First-principles data

Formula	Symmetry	Functional	Result
Cu3AuZn3	P-1, #2	r²SCAN	formation energy relative to the convex hull 33 meV/atom; cohesive energy of the solid 2.89 eV atom⁻¹; DOS at the Fermi level 0.28 per eV per atom; bare linear specific-heat coefficient γb 4.55 mJ/(mol K²); ρ 10.41 g/cm³; ΔEf with SOC -0.110 eV atom⁻¹
FeRh6Zn	P4/mmm, #123	r²SCAN	formation energy relative to the convex hull 74 meV/atom; cohesive energy of the solid 4.97 eV atom⁻¹; DOS at the Fermi level 0.93 per eV per atom; bare linear specific-heat coefficient γb 17.60 mJ/(mol K²); ρ 11.31 g/cm³
Y2GeTe	R-3m, #166	r2SCAN+rVV10	formation energy relative to the convex hull 0.0 meV/atom; cohesive energy of the solid 5.24 eV atom⁻¹; DOS at the Fermi level 0.11 per eV per atom; bare linear specific-heat coefficient γb 1.00 mJ/(mol K²); ρ 5.72 g/cm³; ΔEf with SOC -1.427 eV atom⁻¹
ZrNbZn4	F-43m	r²SCAN	formation energy relative to the convex hull 23 meV/atom; cohesive energy of the solid 3.28 eV atom⁻¹; DOS at the Fermi level 0.48 per eV per atom; bare linear specific-heat coefficient γb 6.84 mJ/(mol K²); ρ 7.88 g/cm³